According to PET-OMat-S (machine-learned potential), SrAu<sub>4</sub>CuGa<sub>2</sub> in #166 has a cell volume (hexagonal axes, 24 atoms) of 483.5 Å³. At the DFT-r2SCAN level, Pt4Sn in P4/m shows a unit cell volume (20 atoms) of 322.0 Å³ and a volume per atom of 16.10 Å³. At the SevenNet-l3i5 (machine-learned potential) level, Nb<sub>3</sub>IrPdIn<sub>3</sub> in #174 shows a cell volume of 150.6 Å³ and a number of atoms in the cell of 8. According to DFT-r2SCAN, Li<sub>2</sub>Nd<sub>2</sub>Ti<sub>3</sub>O<sub>10</sub> in #14 has a conventional cell volume of 383.5 Å³ and a number of formula units Z of 2. At the DFT-HSE06 level, In<sub>2</sub>AsP in #8 shows a cell volume V of 432.8 Å³ and a number of formula units Z of 4. At the DFT-PBEsol level, InGa<sub>2</sub>AlN<sub>2</sub>As<sub>2</sub> in #6 shows a conventional cell volume of 137.8 Å³ and a number of atoms in the cell of 8. At the DFT-r2SCAN level, Li<sub>11</sub>Ni<sub>2</sub>N<sub>5</sub> in #1 shows a cell volume V (Z = 1) of 209.9 Å³ and a volume per atom of 11.66 Å³. According to DFT-PBE, orthorhombic Ag<sub>2</sub>SO<sub>4</sub> has a volume of the unit cell (Z = 8) of 819.2 Å³ and a volume per atom of 14.63 Å³.